Calculated properties

| formula | symmetry | system | method | result |
|---|---|---|---|---|
| Bi4MgO8 | P-1 | +2% isotropic strain within the (001) plane | PET-OMAD-S+D3(BJ) (machine-learned potential) | cell volume per atom 15.1 Å3/atom |
| Pb2InNpCl8 | P2/m | - | r2SCAN+rVV10 | electron mass parallel to the b-axis 1.7 m0; electron mass parallel to the c-axis 5.0 m0; effective electron mass in the a direction 14 m0 |